With r²SCAN+rVV10, we obtain for CaNb₂O₄ [Pbcm, orthorhombic] a volume of the unit cell (28 atoms) of 348.6 Å³.
With r2SCAN, we obtain for LuScVFe₃ [Cmc2₁, orthorhombic] a volume of the unit cell (24 atoms) of 384.2 Å³.
With r2SCAN, we obtain for Li₂MgZnAs₂ [P4̄m2, tetragonal] a volume of the unit cell of 110.2 Å³, a number of formula units Z of 1 and a volume per atom of 18.36 Å³.
With PBE+D3, we obtain for Heusler AuCuZn2 [Fm-3m] a volume of the unit cell (Z = 4) of 228.3 Å³.
Calculations on Rb₂V₂BrCl₅ [Amm2, orthorhombic] with MACE-MPA-0 (machine-learned potential) (remark: not the ground state) yield a volume of the unit cell of 553.2 Å³ and a number of formula units Z of 2.
Calculations on Mn₃Fe₂Ge [P2/c, monoclinic] with r2SCAN yield a volume of the unit cell (Z = 2) of 151.3 Å³.
With r2SCAN, we obtain for LiZr3N4 [I4/mmm] a volume of the unit cell of 184.8 Å³ and a number of atoms in the cell of 16.
Calculations on CrMoCl₆ [R3, rhombohedral] with PBE yield a volume of the unit cell (hexagonal axes) of 672.7 Å³ and a number of atoms in the cell of 24.